First-principles data

At the DFT (r2SCAN) level, V3Co4Zn (P4/mmm) shows a reflectivity for light of wavelength 450 nm of 60 %, a reflectivity for light of wavelength 550 nm of 57 %, a reflectivity for light of wavelength 633 nm of 61 % and a reflectivity for light of wavelength 650 nm of 60 %.

According to DFT (r2SCAN), CuGaTiSe3 (Cmcm) has a reflectivity for light of wavelength 450 nm of 38 %, a reflectivity for light of wavelength 550 nm of 45 %, a reflectivity for light of wavelength 633 nm of 45 % and a reflectivity for light of wavelength 650 nm of 45 %.

According to DFT (r2SCAN), Hf2Ni2Cu (P4/mbm) has a reflectivity for light of wavelength 450 nm of 47 %, a reflectivity for light of wavelength 550 nm of 54 %, a reflectivity for light of wavelength 633 nm of 56 % and a reflectivity for light of wavelength 650 nm of 56 %.

At the DFT (r2SCAN) level, CsAuGa2 (Cmcm) shows a reflectivity for light of wavelength 450 nm of 40 %, a reflectivity for light of wavelength 550 nm of 42 %, a reflectivity for light of wavelength 633 nm of 48 % and a reflectivity for light of wavelength 650 nm of 49 %.

According to DFT (r2SCAN), ZrPd8In2 (C2/m) has a reflectivity for light of wavelength 450 nm of 57 %, a reflectivity for light of wavelength 550 nm of 55 %, a reflectivity for light of wavelength 633 nm of 56 % and a reflectivity for light of wavelength 650 nm of 56 %.

At the r2SCAN+rVV10 level, telluronevskite (Bi3TeSe2) (P-3m1) shows a reflectivity for light of wavelength 450 nm of 64 %, a reflectivity for light of wavelength 550 nm of 60 %, a reflectivity for light of wavelength 633 nm of 55 % and a reflectivity for light of wavelength 650 nm of 55 %.

At the DFT (r2SCAN) level, La5Rh3In2 (I213) shows a reflectivity for light of wavelength 450 nm of 52 %, a reflectivity for light of wavelength 550 nm of 49 %, a reflectivity for light of wavelength 633 nm of 45 % and a reflectivity for light of wavelength 650 nm of 45 %.

At the DFT (r2SCAN) level, La2Pd6As (R-3m) shows a reflectivity for light of wavelength 450 nm of 45 %, a reflectivity for light of wavelength 550 nm of 49 %, a reflectivity for light of wavelength 633 nm of 48 % and a reflectivity for light of wavelength 650 nm of 48 %.

According to DFT (r2SCAN), CrMn2B6 (Immm) has a reflectivity for light of wavelength 450 nm of 47 %, a reflectivity for light of wavelength 550 nm of 49 %, a reflectivity for light of wavelength 633 nm of 51 % and a reflectivity for light of wavelength 650 nm of 52 %.

At the DFT (r2SCAN) level, Ti6MnAs2 (P-62m) shows a reflectivity for light of wavelength 450 nm of 49 %, a reflectivity for light of wavelength 550 nm of 52 %, a reflectivity for light of wavelength 633 nm of 57 % and a reflectivity for light of wavelength 650 nm of 58 %.

At the DFT (r2SCAN) level, BaPd2Au (R-3m) shows a reflectivity for light of wavelength 450 nm of 50 %, a reflectivity for light of wavelength 550 nm of 51 %, a reflectivity for light of wavelength 633 nm of 53 % and a reflectivity for light of wavelength 650 nm of 54 %.

At the DFT (r2SCAN) level, Sr3Zn2Al7 (R-3m) shows a reflectivity for light of wavelength 450 nm of 62 %, a reflectivity for light of wavelength 550 nm of 65 %, a reflectivity for light of wavelength 633 nm of 64 % and a reflectivity for light of wavelength 650 nm of 64 %.

According to DFT (r2SCAN), Ca2MgAu6 (P-3m1) has a reflectivity for light of wavelength 450 nm of 60 %, a reflectivity for light of wavelength 550 nm of 74 %, a reflectivity for light of wavelength 633 nm of 73 % and a reflectivity for light of wavelength 650 nm of 73 %.

At the DFT (r2SCAN) level, Hf9InSn2 (P4/mmm) shows a reflectivity for light of wavelength 450 nm of 50 %, a reflectivity for light of wavelength 550 nm of 50 %, a reflectivity for light of wavelength 633 nm of 62 % and a reflectivity for light of wavelength 650 nm of 63 %.

According to DFT (r2SCAN), BaPd4Si4 (I4/m) has a reflectivity for light of wavelength 450 nm of 54 %, a reflectivity for light of wavelength 550 nm of 51 %, a reflectivity for light of wavelength 633 nm of 48 % and a reflectivity for light of wavelength 650 nm of 47 %.

At the DFT (r2SCAN) level, Pt3ZnB (C2/m) shows a reflectivity for light of wavelength 450 nm of 50 %, a reflectivity for light of wavelength 550 nm of 55 %, a reflectivity for light of wavelength 633 nm of 60 % and a reflectivity for light of wavelength 650 nm of 61 %.

At the DFT (r2SCAN) level, La3Rh2Si3 (Cmcm) shows a reflectivity for light of wavelength 450 nm of 43 %, a reflectivity for light of wavelength 550 nm of 47 %, a reflectivity for light of wavelength 633 nm of 48 % and a reflectivity for light of wavelength 650 nm of 49 %.

According to DFT (r2SCAN), V5Mo2Ir (I4/mmm) has a reflectivity for light of wavelength 450 nm of 55 %, a reflectivity for light of wavelength 550 nm of 59 %, a reflectivity for light of wavelength 633 nm of 63 % and a reflectivity for light of wavelength 650 nm of 62 %.

At the DFT (r2SCAN) level, MgIn9Bi2 (P4/mmm) shows a reflectivity for light of wavelength 450 nm of 84 %, a reflectivity for light of wavelength 550 nm of 84 %, a reflectivity for light of wavelength 633 nm of 85 % and a reflectivity for light of wavelength 650 nm of 84 %.

At the DFT (r2SCAN) level, Ti6Ta2Mo (P-3) shows a reflectivity for light of wavelength 450 nm of 54 %, a reflectivity for light of wavelength 550 nm of 59 %, a reflectivity for light of wavelength 633 nm of 64 % and a reflectivity for light of wavelength 650 nm of 64 %.

According to DFT (r2SCAN), Sr2Pd6Ge (C2/m) has a reflectivity for light of wavelength 450 nm of 49 %, a reflectivity for light of wavelength 550 nm of 52 %, a reflectivity for light of wavelength 633 nm of 55 % and a reflectivity for light of wavelength 650 nm of 55 %.

According to DFT (r2SCAN), Mo2Pd4Pt3 (P-1) has a reflectivity for light of wavelength 450 nm of 70 %, a reflectivity for light of wavelength 550 nm of 69 %, a reflectivity for light of wavelength 633 nm of 69 % and a reflectivity for light of wavelength 650 nm of 68 %.

At the DFT (r2SCAN) level, BaIn4Sn2 (Cmmm) shows a reflectivity for light of wavelength 450 nm of 65 %, a reflectivity for light of wavelength 550 nm of 70 %, a reflectivity for light of wavelength 633 nm of 70 % and a reflectivity for light of wavelength 650 nm of 70 %.

At the DFT (r2SCAN) level, Ca4Al3Sn (Pmm2) shows a reflectivity for light of wavelength 450 nm of 43 %, a reflectivity for light of wavelength 550 nm of 44 %, a reflectivity for light of wavelength 633 nm of 55 % and a reflectivity for light of wavelength 650 nm of 55 %.

At the DFT (r2SCAN) level, CaMnRhSi2 (I-4m2) shows a reflectivity for light of wavelength 450 nm of 44 %, a reflectivity for light of wavelength 550 nm of 50 %, a reflectivity for light of wavelength 633 nm of 51 % and a reflectivity for light of wavelength 650 nm of 52 %.

According to DFT (r2SCAN), CaYSn2 (Pmc21) has a reflectivity for light of wavelength 450 nm of 47 %, a reflectivity for light of wavelength 550 nm of 44 %, a reflectivity for light of wavelength 633 nm of 43 % and a reflectivity for light of wavelength 650 nm of 43 %.

At the DFT (r2SCAN) level, Pd6Cu5Al (Cmmm) shows a reflectivity for light of wavelength 450 nm of 55 %, a reflectivity for light of wavelength 550 nm of 61 %, a reflectivity for light of wavelength 633 nm of 65 % and a reflectivity for light of wavelength 650 nm of 65 %.

According to DFT (r2SCAN), rock-salt PaC has a reflectivity for light of wavelength 450 nm of 36 %, a reflectivity for light of wavelength 550 nm of 36 %, a reflectivity for light of wavelength 633 nm of 36 % and a reflectivity for light of wavelength 650 nm of 37 %.

At the DFT (r2SCAN) level, LaAu4Al (Cmmm) shows a reflectivity for light of wavelength 450 nm of 37 %, a reflectivity for light of wavelength 550 nm of 60 %, a reflectivity for light of wavelength 633 nm of 68 % and a reflectivity for light of wavelength 650 nm of 69 %.

At the DFT (r2SCAN) level, LaPdAl2 (Cmcm) shows a reflectivity for light of wavelength 450 nm of 52 %, a reflectivity for light of wavelength 550 nm of 58 %, a reflectivity for light of wavelength 633 nm of 58 % and a reflectivity for light of wavelength 650 nm of 58 %.

At the DFT (r2SCAN) level, La2CuZnO6 (R-3) shows a reflectivity for light of wavelength 450 nm of 20 %, a reflectivity for light of wavelength 550 nm of 34 %, a reflectivity for light of wavelength 633 nm of 38 % and a reflectivity for light of wavelength 650 nm of 40 %.

According to DFT (r2SCAN), PdAg4Au (C2/m) has a reflectivity for light of wavelength 450 nm of 54 %, a reflectivity for light of wavelength 550 nm of 61 %, a reflectivity for light of wavelength 633 nm of 67 % and a reflectivity for light of wavelength 650 nm of 69 %.